Computed values

crystal  space group  case  method  remark  result
Pn-3m SiC2N4(110) on P-3m1 HfSe2(0001)  -  -  r2SCAN+rVV10  -  separation work 0.13 J/m²; shortest nearest-neighbor distance across the interface 2.17 angstrom; interface dipole (ID) -1.11 eV
antiperovskite Co3ZnC  -  neutral V_C, C-rich  r2SCAN  -  unrelaxed defect formation energy 0.25 eV; change in net magnetic moment 4.2 μ_B
MgCrSi2O6  C2/c  -  r2SCAN+U shifted to the HSE06 gap  -  principal refractive index at 589 nm (34° from a) 1.71; RI at 589 nm (along b) 1.73; principal index of refraction at λ = 589 nm with vibration direction 47° from c 1.73
orthorhombic Au8Ga  Immm  -  r2SCAN  -  reflectance at a wavelength of 450 nm 47 %; reflectance at a wavelength of 550 nm 63 %; reflectance at a wavelength of 633 nm 82 %; reflectance at a wavelength of 650 nm 83 %
SrZnCo2F8  P2/m  -  r2SCAN+U  -  elastic shear modulus 28.0 GPa; Young's modulus 72.9 GPa; negative ratio of transverse to axial strain 0.30; density ρ 4.42 g/cm3; bulk modulus (K) 56.1 GPa; A^U 3.5
SrAu6Si  R-3m  -  r2SCAN  -  mean Sr Bader volume 19.6 Å^3; mean Au Bader volume 23.6 Å^3; mean Si Bader volume 11.3 Å^3
monoclinic Ba3Ga2Sn4  C2/m  -  r2SCAN  -  main component V_zz of the EFG tensor at Ga 1.94 ×10²¹ V/m²; asymmetry parameter of the electric field gradient at Ga 0.14; magnitude of the Ga quadrupole coupling constant 8.00 MHz; highest Ga NQR frequency 4.01 MHz
trigonal AlVWO6  P-31c  -  r2SCAN+U  -  second-order elastic constant C11 378 GPa; second-order elastic constant C12 188 GPa; second-order elastic constant C13 124 GPa; second-order elastic constant C33 267 GPa; second-order elastic constant C44 52.2 GPa; second-order elastic constant C15 -35.5 GPa
monoclinic K2CaZrSe4  P2/m  -  r2SCAN+rVV10 shifted to the HSE06 gap  -  principal index of refraction at λ = 589 nm with vibration direction 39° from c 2.49; RI at 589 nm (along b) 2.78; principal refractive index at 589 nm (22° from a) 2.84
In3AsS2  Immm  -  r2SCAN  -  formation energy -0.49 eV/atom
CoSc2ZrO6  Ibca  -  r2SCAN+U  -  formation energy -3.33 eV/atom
orthorhombic Ba5SrZn6  Cmmm  -  r2SCAN  -  elastic shear modulus 16.1 GPa; Young's modulus 39.2 GPa; negative ratio of transverse to axial strain 0.22; density ρ 4.87 g/cm3; bulk modulus (K) 23.5 GPa; A^U 0.10
LaYCu2O2Se2  P4mm  -  r2SCAN  -  total (electronic + ionic) dielectric constant 19.7
Ba2Mn2OSe2F2  I4/mmm  (103) surface, ending in half a plane of MnO over Se  r2SCAN  -  surface energy γ 0.58 J/m²
rhombohedral Al4NAs2P  R3m  -  PBEsol  -  frequency of the lowest Γ-point optical mode (negative values denote imaginary frequencies) 59.65 cm-1
monoclinic Ag3BrF5  C2/m  -  HSE06  -  largest absolute integrated magnetization in any Ag atomic sphere 0.56 μ_B; largest absolute integrated magnetization in any F atomic sphere 0.14 μ_B
orthorhombic Sr2Si2O5(OH)2·H2O  Fdd2  -  r2SCAN  -  one-dimensional rms displacement of Sr atoms at 0 K 0.041 angstrom; one-dimensional rms displacement of H atoms at 0 K 0.125 angstrom; one-dimensional rms displacement of Si atoms at 0 K 0.043 angstrom; one-dimensional rms displacement of O atoms at 0 K 0.062 angstrom
rhombohedral Mn2CrVSe6  R3  at 600 K  r2SCAN  metallic, and in good metals electrons carry most of the heat; the lattice part leaves out scattering by electrons, so may be too high  κ_lat (a axis) 2.2 W m-1 K-1; lattice thermal conductivity κ_l in the b direction 2.2 W m-1 K-1; phonon thermal conductivity parallel to c 2.9 W m-1 K-1
2H-MoS2  P63/mmc  C on S's site next to Cl on S's site  HSE06  shallow levels aren't counted  maximum stable charge 1 e; lowest charge at which the defect is stable -1 e
Pt2AuAl  P4/mmm  -  optB88-vdW  -  near-Fermi-level density of states (DOS, window half-width ≈ 0.2 eV) 0.163 states/eV per atom; isotropic shear modulus μ (Hill approximation) 73.01 GPa; Young's modulus (Voigt–Reuss–Hill average) 194.7 GPa; C11 268.2 GPa; C12 137.9 GPa; C13 169.0 GPa
La2Cu2Al  Immm  -  r2SCAN  -  real part of the relative permittivity at 633 nm -8.2; optical dielectric constant (imaginary part, 633 nm) 20
orthorhombic MgPdCuAu  Pmmm  -  r2SCAN  -  bulk elastic modulus 134 GPa
tetragonal Li2CdSiSe4  I-4  -  r2SCAN+D3(BJ)  -  frequency of the lowest Γ-point optical mode (negative values denote imaginary frequencies) 57.73 cm-1; mean high-frequency relative permittivity 5.016; static refractive index n(0) averaged over directions 2.240; refractive index difference n_e − n_o 0.068
1T-zirconium disulfide  P-3m1  -  PET-MAD (a learned potential that was trained on r2SCAN), at its own relaxed structure and not DFT's  -  volume per atom 23.7 Å^3/atom